Simulation summary

Formula; Symmetry; Theory; Remark; Result
Ti2InN; R3m; AM05; -; "unit cell volume (hexagonal axes) 169.3 Å³; number of atoms in the cell 12; volume per atom 14.11 Å³"
L12 MnZn3; Pm-3m; PBE; not the ground state; volume of the unit cell (4 atoms) 55.34 Å³
GdOF; Pnma; PBE; -; "cell volume V 159.4 Å³; number of atoms in the cell 12"
Zn2SnSiAs4; I-4; r2SCAN+D3(BJ)-ATM; -; "unit-cell volume 368.6 Å³; number of formula units Z 2"
zinc-blende BP; F-43m; LDA; -; "conventional cell volume 90.54 Å³; number of formula units Z 4"
SnTiSe4; P-3m1; LDA; -; "unit cell volume 134.5 Å³; number of atoms in the cell 6"
jeremejevite Al6(BO3)5F3; -; r²SCAN; -; unit cell volume (Z = 2) 518.5 Å³
ordered Hg0.5Mg0.5S0.75Se0.25; Pmm2; TM; -; unit cell volume (8 atoms) 198.6 Å³
PdBe2; P-62m; r²SCAN; -; volume of the unit cell (9 atoms) 97.56 Å³
GeBiSb3Te7; P3m1; rev-vdW-DF2; -; "cell volume V 384.9 Å³; number of formula units Z 1; volume per atom 32.07 Å³"
V5Cr6MoGe4; C2; MACE-MPA-0 (machine-learned potential); -; conventional cell volume (32 atoms) 411.6 Å³
HfMoSiC3; P3m1; PBEsol; -; "volume of the unit cell (Z = 2) 153.9 Å³; volume per atom 12.82 Å³"
In4P2AsSb; P1; PET-OMat-S (machine-learned potential); -; "conventional cell volume 237.2 Å³; number of formula units Z 1; volume per atom 29.65 Å³"
TlYbBr3; Pm-3m; PBEsol; doubtful: two programs disagree under PBEsol; cell volume (5 atoms) 167.6 Å³
ScNbGa2; Pmmm; LDA; -; "unit cell volume 65.54 Å³; number of atoms in the cell 4"
Al2PAs; P-4m2; PBE; -; "volume of the conventional unit cell 88.78 Å³; number of formula units Z 1"
SiO2; P1; HSE06; -; "volume of the conventional unit cell 205.2 Å³; number of atoms in the cell 12"
Nb2RuCu3; P6_3/mmc; PET-OMat-S (machine-learned potential); -; cell volume V (Z = 2) 171.0 Å³
B-Nb2O5; -; BLYP; -; "volume of the unit cell 360.9 Å³; number of formula units Z 4; volume per atom 12.89 Å³"
Mn3CdTe4; P-43m; HSE06; not the ground state; "unit-cell volume 268.0 Å³; number of formula units Z 1"
Ni4NbGe3; Pm; PBE; -; "volume of the unit cell 110.0 Å³; number of atoms in the cell 8"
GeSi9C2; Pm; PBEsol; -; "cell volume V 195.4 Å³; number of formula units Z 1"
HfW3O8; P3m1; r²SCAN; -; cell volume (Z = 1) 138.5 Å³
ordered Si0.75Ge0.25S1.5Se0.5; P1; PET-MAD-S 1.6+D3(BJ) (machine-learned potential); -; unit cell volume (12 atoms) 313.0 Å³